At the r²SCAN+U+rVV10 level, MnInBr₂Cl in No. 11 shows an energy of formation of -1.1 eV per atom.

According to r2SCAN, S₇O₆F₃₀ in No. 148 (remark: doubtful: it includes the strain energy of another functional's geometry) has an energy of formation of -1.6 eV per atom.

According to r2SCAN, LiSrIrH₆ in No. 216 has an energy of formation of -0.6 eV per atom.

At the r²SCAN+U level, Bi2CoFeO6 in P4mm shows an energy of formation of -1.4 eV per atom.